Calculated properties

Task: estimate the r2SCAN meta-GGA result for strontium hafnium oxide (P6_3/mmc, hexagonal).
Answer: cell volume V (30 atoms) 431.7 Å³ and volume per atom 14.39 Å³

Q: What does r2SCAN meta-GGA give for CsMgVO4 (F-43m, cubic)?
A: The cell volume V is 583.0 Å³ and the number of atoms in the cell is 28.

Task: estimate the HSE06 hybrid DFT result for CaPdGe (P2_1/c, monoclinic).
Answer: cell volume V 248.6 Å³ and number of atoms in the cell 12

Task: estimate the r2SCAN+D3(BJ) result for Cs2CdGeTe4 (I-42m, tetragonal).
Answer: cell volume V 610.0 Å³ and number of formula units Z 2